Calculated properties

Calculations on La8Ti8WTcSb6O48 in P312 with r²SCAN (remark: the magnetic order is undecided) yield a magnetic moment per formula unit of 3.00 μB.
Calculations on ScHfI6 in R3 with r2SCAN+rVV10 (remark: the magnetic order is undecided) yield a magnetic moment per formula unit of 1.00 μB.
With r²SCAN, we obtain for Sr3FeSn2O9 in P-3m1 a magnetic moment per formula unit of 4.00 μB.
Calculations on Mg7Be7Al3Si16P31 in P1 with LAK yield a magnetic moment per formula unit of 0.00 μB.